First-principles data

[r2SCAN+rVV10] ordered W0.5Mo0.5Te0.5S1.5 [P3m1, No. 156]: onset of interband transitions = 0.88 eV, absorptance averaged over the solar spectrum in the opaque limit = 62 %, luminous transmittance of a 10 nm thick film = 36 %, width of the hyperbolic frequency range = 0.00 eV, average interband ε₂ between 800 and 2500 nm = 2.3
[r2SCAN+U] CsBa2Cr2F11 (101) surface [I4/mmm, No. 139], top layer a half layer of Cs, then 2 F: calculated electronic band gap of the surface = 3.91 eV
[r2SCAN] SrSbS3 [Pnma, No. 62], 121Sb Mössbauer spectrum: δIS (Sb, rel. to InSb) = -4.01 mm/s, e²qQ for Sb = 3.26 mm/s, Vzz(Sb) = -7.43 ×10²¹ V/m², (Vxx − Vyy)/Vzz at the Sb site = 0.04
[r2SCAN+U] U2Np3O10 [P-1, No. 2]: energy above the hull (EAH) = 0.0 meV/atom, ρ = 11.05 g/cm3
[r2SCAN] MgPd2PtO6 [Cmmm, No. 65], T/K = 600: phonon thermal conductivity in the a direction inside one 100 nm grain = 6.5 W/m-K, intragrain lattice thermal conductivity along b for a grain size of 100 nm = 6.1 W/m-K, κL along c in a single 100 nm grain = 8.1 W/m-K
[r2SCAN + spin-orbit coupling] Ca3NbAs3O [Pnma]: valence-band spin splitting = 0.00 meV, k-linear spin-splitting coefficient of the valence band = 0.00 eV Å, energy separation of the spin-split conduction bands = 0.00 meV, conduction-band spin-splitting constant α = 0.00 eV Å
[r2SCAN+U] Sr2YCo2GaO7 [Ima2, No. 46]: modulus of elasticity in shear = 45.5 GPa, Young's modulus (Y) = 120 GPa, Poisson's coefficient ν = 0.32, ρ = 5.40 g/cm3, bulk modulus (K) = 112 GPa, universal anisotropy index (5G_V/GR + KV/KR − 6) = 0.62
[r2SCAN+rVV10] KVMoO6 [Cm]: modulus of elasticity in shear = 31 GPa, Young's modulus (Y) = 77 GPa
[r2SCAN + spin-orbit coupling] Pd5SnSi [P4/mmm] (remark: The undoped crystal's own electrons and holes change the coefficient by 10 μV/K or more up to 10²⁰ per cm³ at 300 K, up to 10²¹ at 600 K and up to 10²¹ at 900 K, and the second set's often at heavier doping and lower temperature too. Those values hang on the overlap, and on giving electrons and holes the same relaxation time): intrinsic S at T = 300 K (DOS scattering model) = 8 μV/K, intrinsic S at T = 600 K (DOS scattering model) = 12 μV/K, intrinsic S at T = 900 K (DOS scattering model) = 14 μV/K
[r2SCAN with HSE06 band edges] α-Ga4GeO8 [C2/m], interstitial H, in the growth that favours it most: midgap formation energy = -0.02 eV
[r2SCAN+rVV10] AgInSiSe4 [I-4, No. 82]: ab-plane hole mass = 1.4 mₑ, c-axis hole effective mass = 0.68 mₑ
[r2SCAN] LiSm2IrO6 [P21/c]: nearest-neighbour bond length d(Ir–O) = 1.93 Å, nearest-neighbour bond length d(Li–O) = 2.03 Å, nearest-neighbour bond length d(Sm–O) = 2.31 Å
[PBEsol] AlVTe2O8 [P21/c, No. 14]: enthalpy of formation = -1.87 eV/atom
[r2SCAN] CoPd2Ni3As3 [Amm2, No. 38]: cell volume per atom = 13.1 Å³/atom
[r2SCAN with HSE06 band edges] magnesium tantalate [Pbcn, No. 60], Ce(Mg): (+2/+1) CTL above the VBM = 3.39 eV, (+2/+1) CTL below the CBM = 2.37 eV
[PBEsol] Pb6Se5Te [Pmmm, No. 47], V(Pb)^× (site 4 of 4), 24-atom host supercell, chemical potentials taken from the elemental phases: formation energy = 2.23 eV
[r2SCAN+U shifted to the HSE06 gap] Rb2UI4F2 [C2/m]: direct absorption edge (α = 1 μm⁻¹) = 3.97 eV, calculated E_onset − Eg = 0.65 eV, direct absorption edge (α = 10 μm⁻¹) = 4.64 eV, direct contribution to the absorption coefficient at 589 nm = 0.00 per μm, ideal solar conversion efficiency of a 0.5 micron thick PV cell without phonon-assisted absorption = 0.2 %
[r2SCAN+rVV10] CoPtS4 [P2/m]: N(EF) = 0.24 per eV per atom
[r2SCAN+rVV10 with HSE06 band edges] cubic Ba3SnO(100)/cubic RuS2(100) (remark: this method failed a lab check: a barrier's change between two metals on one substrate): φBn = 0.13 eV, φBp = 1.62 eV
[r2SCAN+rVV10] C18H14BrN3O2S [P-1, No. 2]: nearest-neighbour bond length d(C–Br) = 1.91 Å
[r2SCAN+rVV10] RbGdZnS3 [Cmcm, No. 63]: cell volume per atom = 25.6 Å³/atom
[r2SCAN+rVV10 with HSE06 band edges] cesium cadmium bromide [P63/mmc, No. 194], V(Br), at the chemical potential limit most favorable to the defect (remark: further charges may be stable): midgap formation energy = 0.39 eV
[r2SCAN] CuScZrS4 [Imma, No. 74]: r2SCAN Eg w/o SOC = 0.08 eV
[r2SCAN+rVV10] La8BiSb5 [I-4, No. 82]: enthalpy of formation = -1.30 eV/atom
[PBEsol] NbVO5 [Pmn21, No. 31], (001) biaxial strain, ε = +1.6%: E_strained − E_unstrained = 3.406 meV/atom, average in-plane stress (σxx + σyy)/2 (tensile > 0) = 2.533 GPa
[PBEsol] Ag2Cu3, slab model of the (101) surface, around 8 angstroms thick, outermost silver swapped out for iridium: average nearest-neighbor distance ⟨dNN⟩ = 2.472 Å, thickness t measured between outermost atomic centres = 7.243 Å, separation between a replacement atom and the closest atom in the rest of the thin film = 2.498 Å
[r2SCAN+U] Tl3SrNi2F9 [P-3m1, No. 164]: cell volume per atom = 15.8 Å³/atom
[r2SCAN+D4] ordered W0.75Mo0.25Se2 [P-6m2, No. 187]: net magnetization = 0.00 μB/atom
[r2SCAN+U] trititanium pentoxide [P1, No. 1]: electron effective mass along [100] = 1.7 mₑ, me* (⊥ ac) = 8.6 mₑ
[r2SCAN+U] SrFe2F6 [C2/m]: paramagnetic Curie temperature θp = -14 K
[r2SCAN] SrCaZnP2 [Cmc21, No. 36] (remark: signs depend on the cell's orientation): electronic contribution to the Pockels coefficient r33 = -0.34 pm/V, electronic contribution to the Pockels coefficient r23 = -0.23 pm/V, electronic contribution to the Pockels coefficient r13 = 0.16 pm/V, electronic contribution to the Pockels coefficient r42 = -0.22 pm/V, electronic contribution to the Pockels coefficient r51 = 0.16 pm/V
[r2SCAN with HSE06's shift] glassy Ge9Si32Se59 (at.%) (remark: a learned potential made the glass): n(1550 nm) = 2.364